Formula; Space group; Case; Functional; Remark; Result
AsP5; Cm; C_{P}, site 2a at 0.6 0 0.7; r2SCAN+rVV10 with HSE06 band edges; -; "ε(0/-1) − Ev 0.05 eV; Ec − ε(0/-1) 0.72 eV"
Cu2HgSiSe3S; Cm; Mg on Cu's site; r2SCAN with HSE06 band edges; -; "ε(+1/0) − Ev 1.07 eV; Ec − ε(+1/0) 0.01 eV"
SrLaAgSe2S; Cmcm; Y_{Sr}; HSE; -; "ε(+1/0) − Ev 2.26 eV; Ec − ε(+1/0) 0.05 eV"
BaSr2As2; P-3m1; Sr_{i}; DD-RSH-CAM; further charges may be stable; "ε(+2/+1) − Ev 2.14 eV; Ec − ε(+2/+1) 0.18 eV; ε(+1/0) − Ev 2.28 eV; Ec − ε(+1/0) 0.04 eV"
Pa3Rh3Sb4; I-43d; Se_{Sb}; HSE; further charges may be stable; "ε(+1/0) − Ev 0.52 eV; Ec − ε(+1/0) 0.39 eV"
half-Heusler DyPtSb; -; V_{Sb}; r2SCAN with HSE06 band edges; "further charges may be stable; 4f levels left out"; "ε(+1/0) − Ev 0.15 eV; Ec − ε(+1/0) 0.62 eV"
CaZrV2O8; I-4m2; O vacancy, site 8i at 0.32 0 0.06; r2SCAN with HSE06 band edges; further charges may be stable; "ε(+2/+1) − Ev 3.04 eV; Ec − ε(+2/+1) 0.95 eV; ε(+1/0) − Ev 3.68 eV; Ec − ε(+1/0) 0.30 eV"
CaAlSiO4F; C2/c; Ca vacancy; r2SCAN with HSE06 band edges; -; "ε(-1/-2) − Ev 2.63 eV; Ec − ε(-1/-2) 4.63 eV"